| Formula | Symmetry | System | measured | Theory | Lattice constant c [Å] | Density [g/cm³] | Mean distance to the nearest neighbour [Å] | Shortest distance from Al to its first shell of neighbours [Å] | Longest distance from Al to its first shell of neighbours [Å] | Mean transverse strain [%] |
|---|---|---|---|---|---|---|---|---|---|---|
| MgAl2O4 (magnesium aluminate) | R3m | -2.4% uniaxial strain parallel to [11-20] | unstrained MgAl2O4 (spinel): density 3.6 g/cm³ (polycrystal, true density of electrofused product, pores excluded) | HSE06 hybrid DFT | 56.18 | 3.632 | 1.886 | 1.797 | 2.062 | 0.620 |